First-principles data

With r2SCAN+U, we obtain for Sn3Mn2O8 (C2/m, No. 12) an electrons per atom (filled shells, Mn 3d) of 5.2, a band centre from the valence band top (filled shells, Mn 3d) of -2.52 eV, an electrons per atom (filled shells, Sn 5s) of 0.6, a band centre from the valence band top (filled shells, Sn 5s) of -7.58 eV, an electrons per atom (filled shells, Sn 5p) of 0.9 and a band centre from the valence band top (filled shells, Sn 5p) of -5.05 eV. Calculations on ordered Mg0.5Cd0.5S (Pmn21, No. 31) with HSE06 yield a calculated least direct gap of 2.85 eV and a calculated band gap with spin-orbit coupling of 2.76 eV. With r2SCAN, we obtain for SnNa2TeO6 (P21/c, No. 14) a distance to the next valence band of 0.00 eV. With r2SCAN, we obtain for Sr2AgAl3 (Cm) a field gradient Vzz (Ag) of 5.29 ×10²¹ V/m² and a field gradient's asymmetry (Ag) of 0.11. Calculations on Cu5ZnO8 (I-4m2) with r2SCAN+U yield a shear modulus of 67 GPa and a Young's modulus of 179 GPa. Calculations on Fe3NbP6O24 (R3, No. 146) with r2SCAN+U yield a density of 2.99 g/cm³. With r2SCAN+rVV10 with HSE06 band edges, we obtain for ML GaS on an Os(10-10) electrode (remark: the sheet didn't stay whole; this method failed a lab check: a barrier's change between two contacts, against spectra) an electron barrier of 1.01 eV and a hole barrier of 2.27 eV. With r2SCAN, we obtain for Ag3PdBa6 (P21/c, No. 14) a states at the Fermi level of 0.63 per eV per atom.